First-principles data

Task: estimate the SevenNet-l3i5 (machine-learned potential) result for orthorhombic TiRuO$_{4}$ in Cmmm, orthorhombic.
Answer: volume of the conventional unit cell (12 atoms) 129.4 Å³ and volume per atom 10.78 Å³

Task: estimate the r2SCAN result for monoclinic Ga$_{3}$Ge$_{2}$ in C2, monoclinic.
Answer: volume of the conventional unit cell (Z = 32) 3381 Å³